DFT results

According to PBEsol, Nb2Ti6Si7Ge in Pmmm has a conventional cell volume of 234.9 Å³ and a number of formula units Z of 1.
According to PBEsol, tetragonal MoO2 has a unit cell volume of 67.38 Å³, a number of atoms in the cell of 6 and a volume per atom of 11.23 Å³.
At the r2SCAN level, ScTaO4 in Cmmm shows a volume of the unit cell (Z = 2) of 142.5 Å³.
At the PBEsol level, Th8CdCu3 in P422 shows a cell volume of 303.7 Å³ and a number of formula units Z of 1.
At the r2SCAN+rVV10 level, Eu2GeSe4 in P2_1 shows a cell volume (Z = 2) of 381.2 Å³.
According to LDA, Li2InGaO4 in I-4 has a volume of the conventional unit cell of 185.0 Å³ and a number of formula units Z of 2.
According to r2SCAN+D3(BJ), B1 AlN has a unit cell volume of 65.43 Å³, a number of atoms in the cell of 8 and a volume per atom of 8.179 Å³.
According to PBE, CoAuSi2 in Pmn2_1 has a cell volume of 114.4 Å³ and a number of atoms in the cell of 8.
According to PET-OMat-S (machine-learned potential), Ni4MnGe3 in Im-3m (remark: not the ground state) has a volume of the conventional unit cell of 200.8 Å³ and a number of formula units Z of 2.
At the r2SCAN+rVV10 level, Na2Y3AgSe6 in C2/m shows a unit cell volume of 590.9 Å³ and a number of formula units Z of 2.
According to HSE12+SOC, CdHg3S3Te in R3m has a volume of the unit cell (hexagonal axes, 24 atoms) of 663.6 Å³.
At the MACE-MPA-0 (machine-learned potential) level, ordered NiSi0.25Ge0.75 in Pm shows a cell volume (8 atoms) of 106.3 Å³.
At the rev-vdW-DF2 level, AgCNO in Cmcm shows a volume of the conventional unit cell (16 atoms) of 256.6 Å³.
At the r2SCAN+rVV10 level, RbEuCl3 in Pm-3m shows a cell volume V (5 atoms) of 172.0 Å³ and a volume per atom of 34.41 Å³.
At the r2SCAN level, MgSe2 in Pnnm shows a volume of the conventional unit cell (6 atoms) of 138.7 Å³ and a volume per atom of 23.12 Å³.
According to r2SCAN+rVV10, AlB5N4P2 in P-6m2 has a unit cell volume of 143.8 Å³ and a number of atoms in the cell of 12.
According to PBEsol, ordered MgSb1.5As0.5 in C2 has a unit-cell volume (12 atoms) of 339.8 Å³.
According to r2SCAN, Cu2SnS3 in Imm2 has a cell volume V (12 atoms) of 239.8 Å³ and a volume per atom of 19.98 Å³.
According to r2SCAN, ZrV2B2 in I4/mmm has a conventional cell volume of 116.4 Å³ and a number of atoms in the cell of 10.
At the r2SCAN+rVV10 level, Lu2Ge2O5 in P-3m1 shows a volume of the conventional unit cell of 125.4 Å³, a number of atoms in the cell of 9 and a volume per atom of 13.94 Å³.
At the r2SCAN level, Nb2CoPtGe2 in Pmc2_1 shows a unit cell volume (Z = 2) of 179.3 Å³.
According to PBE, InGaS3 in R-3 has a unit cell volume (hexagonal axes) of 623.1 Å³ and a number of formula units Z of 6.
At the SevenNet-0 (machine-learned potential) level, ordered Cd0.5Zn0.5S in P-4m2 shows a conventional cell volume (4 atoms) of 92.39 Å³ and a volume per atom of 23.10 Å³.
According to SevenNet-l3i5 (machine-learned potential), TaIrRhCo in P-1 has a unit-cell volume (Z = 1) of 56.90 Å³.